Formula; Space group; Case; Functional; Result
spinel Tm2CdS4; -; 300 K; DFT (r2SCAN); "phonon frequency at 50% of cumulative κ_lat (grain size 100 nm) 46 1/cm; phonon frequency at 90% of cumulative κ_lat (grain size 100 nm) 115 1/cm"
Ba2SrS3; P-3m1; 600 K; r2SCAN+rVV10; "phonon frequency at 50% of cumulative κ_lat (grain size 100 nm) 57 1/cm; phonon frequency at 90% of cumulative κ_lat (grain size 100 nm) 120 1/cm"
BaCo(SO4)2; P-1; 300 K; r2SCAN+U; phonon frequency at 90% of cumulative κ_lat (grain size 100 nm) 264 1/cm
IrSbS4; C2/m; at 300 K; r2SCAN+rVV10; "phonon frequency at 50% of cumulative κ_lat (grain size 100 nm) 90 1/cm; phonon frequency at 90% of cumulative κ_lat (grain size 100 nm) 153 1/cm"
Gd2Si2O7; P41212; at 600 K; DFT (r2SCAN); "phonon frequency at 50% of cumulative κ_lat (grain size 100 nm) 63 1/cm; phonon frequency at 90% of cumulative κ_lat (grain size 100 nm) 147 1/cm"
β-BiF3; -; 300 K; DFT (r2SCAN); "phonon frequency at 50% of cumulative κ_lat (grain size 100 nm) 52 1/cm; phonon frequency at 90% of cumulative κ_lat (grain size 100 nm) 218 1/cm"
ZnAu2O4; I4_1/amd; 600 K; DFT (r2SCAN); "phonon frequency at 50% of cumulative κ_lat (grain size 100 nm) 70 1/cm; phonon frequency at 90% of cumulative κ_lat (grain size 100 nm) 207 1/cm"
Nb3SBr7; P3m1; 600 K; r2SCAN+rVV10; "phonon frequency at 50% of cumulative κ_lat (grain size 100 nm) 43 1/cm; phonon frequency at 90% of cumulative κ_lat (grain size 100 nm) 92 1/cm"
Sr3YbRhO6; R-3c; at 300 K; DFT (r2SCAN); "phonon frequency at 50% of cumulative κ_lat (grain size 100 nm) 79 1/cm; phonon frequency at 90% of cumulative κ_lat (grain size 100 nm) 191 1/cm"
IrSiSe; P2_1/c; 300 K; DFT (r2SCAN); "phonon frequency at 50% of cumulative κ_lat (grain size 100 nm) 86 1/cm; phonon frequency at 90% of cumulative κ_lat (grain size 100 nm) 151 1/cm"
ZrTe5; Cmcm; 600 K; r2SCAN+rVV10; "phonon frequency at 50% of cumulative κ_lat (grain size 100 nm) 39 1/cm; phonon frequency at 90% of cumulative κ_lat (grain size 100 nm) 103 1/cm"
Ba2MgS3; Pnma; at 300 K; r2SCAN+rVV10; "phonon frequency at 50% of cumulative κ_lat (grain size 100 nm) 50 1/cm; phonon frequency at 90% of cumulative κ_lat (grain size 100 nm) 164 1/cm"
Ag2In2Te3Se; C2; 300 K; r2SCAN+rVV10; "phonon frequency at 50% of cumulative κ_lat (grain size 100 nm) 29 1/cm; phonon frequency at 90% of cumulative κ_lat (grain size 100 nm) 79 1/cm"
stillwellite-type LaGeBO5; P3_1; 600 K; DFT (r2SCAN); "phonon frequency at 50% of cumulative κ_lat (grain size 100 nm) 66 1/cm; phonon frequency at 90% of cumulative κ_lat (grain size 100 nm) 633 1/cm"
BaGd2PtO5; P4/mbm; 600 K; DFT (r2SCAN); "phonon frequency at 50% of cumulative κ_lat (grain size 100 nm) 76 1/cm; phonon frequency at 90% of cumulative κ_lat (grain size 100 nm) 417 1/cm"
Ba2SrCaS4; P2/m; 600 K; r2SCAN+rVV10; "phonon frequency at 50% of cumulative κ_lat (grain size 100 nm) 54 1/cm; phonon frequency at 90% of cumulative κ_lat (grain size 100 nm) 127 1/cm"